DFT results

1. Zr4CN3 (space group Pm-3m): DFT (r2SCAN) ε_2^inter(0.5 eV) 74, ε_2^inter(0.75 eV) 15, ε_2^inter(1 eV) 5.2, ε_2^inter(1.25 eV) 3.0, ε_2^inter(1.5 eV) 2.8, ε_2^inter(2 eV) 1.7
2. La6Zn23Ge (space group Fm-3m, #225): DFT (r2SCAN) ε_2^inter(3 eV) 12, ε_2^inter(5 eV) 6.6
3. ZrCu8In3 (space group R3m, #160): DFT (r2SCAN) ε_2^inter(0.5 eV) 69, ε_2^inter(0.75 eV) 65, ε_2^inter(1 eV) 77, ε_2^inter(1.25 eV) 64, ε_2^inter(1.5 eV) 45, ε_2^inter(2 eV) 24
4. TiSnNbO6 (space group P-31c, #163): r2SCAN+U ε_2^inter(0.5 eV) 7.6, ε_2^inter(0.75 eV) 9.0, ε_2^inter(1 eV) 9.0, ε_2^inter(1.25 eV) 4.5, ε_2^inter(1.5 eV) 1.2, ε_2^inter(2 eV) 1.3
5. Sc2AgAl3 (space group P-6m2, #187): DFT (r2SCAN) ε_2^inter(0.5 eV) 99, ε_2^inter(0.75 eV) 31, ε_2^inter(1 eV) 18, ε_2^inter(1.25 eV) 16, ε_2^inter(1.5 eV) 18, ε_2^inter(2 eV) 15
6. Ca2Pd3AuSb4 (space group P-4m2, #115): DFT (r2SCAN) ε_2^inter(0.5 eV) 84, ε_2^inter(0.75 eV) 43, ε_2^inter(1 eV) 34, ε_2^inter(1.25 eV) 22, ε_2^inter(1.5 eV) 13, ε_2^inter(2 eV) 7.2
7. Nb4RhC2 (space group Cmcm): DFT (r2SCAN) ε_2^inter(0.5 eV) 85, ε_2^inter(0.75 eV) 67, ε_2^inter(1 eV) 48, ε_2^inter(1.25 eV) 37, ε_2^inter(1.5 eV) 32, ε_2^inter(2 eV) 22
8. Ti2Ir5Si (space group Pbam, #55): DFT (r2SCAN) ε_2^inter(0.5 eV) 26, ε_2^inter(0.75 eV) 26, ε_2^inter(1 eV) 25, ε_2^inter(1.25 eV) 23, ε_2^inter(1.5 eV) 27, ε_2^inter(2 eV) 29
9. Y6RhPd2 (space group Immm, #71): DFT (r2SCAN) ε_2^inter(0.5 eV) 68, ε_2^inter(0.75 eV) 44, ε_2^inter(1 eV) 30, ε_2^inter(1.25 eV) 27, ε_2^inter(1.5 eV) 27, ε_2^inter(2 eV) 20
10. Mg2Al3B10 (space group P6/mmm, #191): DFT (r2SCAN) ε_2^inter(3 eV) 3.4, ε_2^inter(5 eV) 14
11. YSc2Ru (space group Immm): DFT (r2SCAN) ε_2^inter(0.5 eV) 38, ε_2^inter(0.75 eV) 31, ε_2^inter(1 eV) 26, ε_2^inter(1.25 eV) 25, ε_2^inter(1.5 eV) 22, ε_2^inter(2 eV) 14
12. CuGa2Te4 (space group P-42m, #111): r2SCAN+rVV10 ε_2^inter(0.5 eV) 12, ε_2^inter(0.75 eV) 4.9, ε_2^inter(1 eV) 2.2, ε_2^inter(1.25 eV) 2.0, ε_2^inter(1.5 eV) 2.0, ε_2^inter(2 eV) 1.8
13. Ca2Ir3Ge4 (space group Cmce, #64): DFT (r2SCAN) ε_2^inter(0.5 eV) 70, ε_2^inter(0.75 eV) 47, ε_2^inter(1 eV) 37, ε_2^inter(1.25 eV) 28, ε_2^inter(1.5 eV) 17, ε_2^inter(2 eV) 15
14. ThAsS (space group P4/nmm, #129): DFT (r2SCAN) ε_2^inter(3 eV) 7.7, ε_2^inter(5 eV) 12
15. Ag4Au2Ga (space group Cmmm): DFT (r2SCAN) ε_2^inter(3 eV) 5.5, ε_2^inter(5 eV) 3.9
16. HfZrGe (space group I4/mmm, #139): DFT (r2SCAN) ε_2^inter(0.5 eV) 63, ε_2^inter(0.75 eV) 35, ε_2^inter(1 eV) 22, ε_2^inter(1.25 eV) 20, ε_2^inter(1.5 eV) 26, ε_2^inter(2 eV) 19